Q: What does r2SCAN meta-GGA give for Sr2Nb2O5N in P4/mmm, No. 123?
A: The average Bader charge of Sr is 1.62 e, the average Bader charge of Nb is 2.60 e, the average Bader charge of O is -1.36 e and the average Bader charge of N is -1.65 e.

Task: estimate the r2SCAN meta-GGA result for Y2CoSe in Cmcm, No. 63.
Answer: average Bader charge of Y 1.57 e, average Bader charge of Co -1.50 e and average Bader charge of Se -1.65 e

Q: What does r2SCAN meta-GGA give for Ag5Al3 in P-1, No. 2?
A: The average Bader charge of Ag is -0.52 e and the average Bader charge of Al is 0.86 e.

Task: estimate the r2SCAN meta-GGA result for CaZrP in P4/nmm.
Answer: average Bader charge of Ca 1.35 e, average Bader charge of Zr 0.66 e and average Bader charge of P -2.02 e